Compound  Symmetry  Method  Remark  Result
Cu3Mo2O9  P-1  r2SCAN+U+rVV10  -  total spin moment 0.00 μB per formula unit
MnPbAs  P4/nmm  GGA-PBE  -  net moment 0.00 μB/formula unit
C2CuN2S2  P21/c  HSE12s  another spin order may be lower  net moment 1.00 μB/formula unit
TlCa2VRe2O12  C2/c  r²SCAN  -  total magnetic moment 0.00 μB per formula unit
Hf2Zr3P2Te4  R-3m  r2SCAN+rVV10  -  net magnetic moment 0.00 μB per formula unit
Fe3Ni12Zn  P4/mmm  r²SCAN  -  net magnetic moment 17.08 μB/formula unit
CuInSi2P4  I-4  r²SCAN  -  total magnetic moment per formula unit 0.00 μB
EuZnSn  P63mc  r2SCAN+rVV10  -  magnetic moment 7.03 μB/formula unit
KV2Cl6  P-31m  MS-PBEl  another spin order may be lower  magnetic moment per formula unit 5.00 μB
Zr2Cr4Ga3N3  C2/c  r²SCAN  -  net magnetic moment per formula unit 0.00 μB
AgBiP2Se6  R-3  r²SCAN  -  net magnetic moment 0.00 μB/formula unit
K2Te  P-62m  r2SCAN+rVV10  -  magnetic moment 0.00 μB/formula unit
Mn5Ge  Cmmm  optPBE-vdW  doubtful  magnetic moment 3.02 μB/formula unit
NbFePd6  P4/mmm  r²SCAN  -  net moment per formula unit 0.00 μB
Pt2TiO6  P42/mnm  HSE  -  net magnetic moment per formula unit 0.00 μB
CsBaP  P4/nmm  r²SCAN  -  net magnetic moment 0.00 μB per formula unit